Simulation summary

With GGA-PBEsol, we obtain for Ta₂ReB₂ (space group P4/mbm, no. 127) a coherence length ξ of the defect-free superconductor of 745 nm, a λ⟨ω²⟩ of 538 meV², a clean-limit London penetration depth of 51 nm and an ω_log of 24.0 meV. Calculations on K₂Hg₇ (space group P3̄m1, no. 164) with GGA-PBEsol yield a coherence length ξ of the defect-free superconductor of 499 nm, a λ⟨ω²⟩ of 20 meV², a relative spread of the superconducting gap Δk across the Fermi surface of 67 %, a clean-limit London penetration depth of 59 nm and an ω_log of 3.7 meV.